We ran r²SCAN+rVV10 on FeGaLa2O6 (space group R-3) (remark: not the ground state) and found that its magnetization M is 0.50 μ_B/atom.

We ran MS1 on Fe3N (space group P6_322) and found that its magnetization M is 1.65 μ_B/atom. In the lab, Fe3N (P6322) shows a saturation moment per atom of 1.5 μB (ε).